DFT results

tetragonal PdIr3Sc4 in #123 / DFT-r2SCAN / unit cell volume (8 atoms) 134.8 Å³
orthorhombic Ga6Ni6Y in #71 / DFT-r2SCAN / unit cell volume (Z = 2) 348.7 Å³
tetragonal Ga3AlCa in #119 / WC / unit cell volume (10 atoms) 198.5 Å³
orthorhombic Zn3Sc6CdMg2 in #65 / DFT-HSE06 / unit cell volume (Z = 2) 499.2 Å³